Computed values

PBEsol+DMFT run on hexagonal Ni₇W (space group #187), ε_[1-100] = +3%, uniaxial finished: electronic heat capacity coefficient γ = 22.192 mJ/(mol K²)
PBEsol+DMFT run on orthorhombic Cu₃CaO₄ (space group #65) finished: electronic heat capacity coefficient γ = 25.168 mJ/(mol K²)
PBEsol+DMFT run on monoclinic RuOsN₄ (space group #10), superlattice with a 1 + 1 repeat finished: electronic heat capacity coefficient γ = 7.038 mJ/(mol K²)
PBEsol+DMFT run on cubic Pt₃Nb (space group #221) finished: electronic heat capacity coefficient γ = 17.344 mJ/(mol K²)
PBEsol+DMFT run on tetragonal Ni₃IrCa₂P₄ (space group #115) finished: electronic heat capacity coefficient γ = 15.78 mJ/(mol K²)
PBEsol+DMFT run on hexagonal Ir₃Cr (space group #194), ε_[0001] = +0.75%, uniaxial finished: electronic heat capacity coefficient γ = 10.364 mJ/(mol K²)
PBEsol+DMFT run on monoclinic VHfCa₂N₄ (space group #10) finished: electronic heat capacity coefficient γ = 13.440 mJ/(mol K²)
PBEsol+DMFT run on orthorhombic FeScC₂ (space group #38) finished: electronic heat capacity coefficient γ = 13.548 mJ/(mol K²)